Crystal; Symmetry; Functional; Remark; Magnetization M [μB/atom]
ZnNiO₃ (zinc nickel oxide); R3̄; DFT-r2SCAN; -; 0.00
MnFe₃As₄ (manganese iron arsenide); Pm; DFT-r2SCAN; the magnetic order is undecided; 0.13